| Formula | Symmetry | Method | Result |
|---|---|---|---|
| triclinic selenious anhydride (SeO2) | P1 | BEEF-vdW | cell volume V 110.1 Å³; number of formula units Z 2; volume per atom 18.34 Å³ |
| cubic SrAgAu4 | F-43m | r²SCAN | cell volume V 494.2 Å³; number of atoms in the cell 24; volume per atom 20.59 Å³ |
| triclinic K2TlMnI6 | P1 | r2SCAN+U+rVV10 | cell volume V 797.0 Å³; number of atoms in the cell 20; volume per atom 39.85 Å³ |
| trigonal GdHf16Ta(CN2)9N18 | P3 | r²SCAN | cell volume V (Z = 1) 778.7 Å³ |